formula & symmetry & case & method & remark & ω$_{max}$(Γ) [cm⁻¹] \\
\hline
Al$_{2}$Hf$_{6}$Pt & P$\bar{6}$2m, #189 & at 8 GPa & DFT-HSE06 & without LO-TO splitting & 344 \\
scandium pyrosilicate & P2$_{1}$/c, #14 & - & DFT-r2SCAN & without LO-TO splitting & 1209 \\
trilithium heptaphosphide & P2$_{1}$2$_{1}$2$_{1}$, #19 & - & DFT-r2SCAN & without LO-TO splitting & 484 \\
Hf2N2Se & P63/mmc & -0.75% biaxial strain in the (0001) plane & DFT-r2SCAN & without LO-TO splitting & 639 \\
GaIn$_{2}$La$_{3}$ & P$\bar{3}$m1, #164 & - & PET-OMAD-S (machine-learned potential) & without LO-TO splitting & 130 \\
As$_{5}$BGa$_{4}$ & I$\bar{4}$m2, #119 & +2% [100] uniaxial strain, lateral dimensions fixed & CHGNet 0.3.0 (machine-learned potential) & without LO-TO splitting & 335 \\
CSi$_{3}$ & C2/m, #12 & - & DFT-r2SCAN & without LO-TO splitting & 794 \\
LiPtPd2 & P4/mmm & - & PET-OMat-S (machine-learned potential) & without LO-TO splitting & 362 \\
magnesium germanium diarsenide & I$\bar{4}$2d, #122 & - & DFT-r2SCAN & without LO-TO splitting & 293 \\
silver metaborate & I$\bar{4}$2d, #122 & - & DFT-r2SCAN & without LO-TO splitting & 965 \\
Cu$_{3}$O$_{4}$Ti & P2/m, #10 & - & r²SCAN+U & without LO-TO splitting & 780 \\
FeTa$_{5}$ & P4/mmm, #123 & -1.2% isotropic strain within the (100) plane & PET-OMat-S (machine-learned potential) & without LO-TO splitting & 217 \\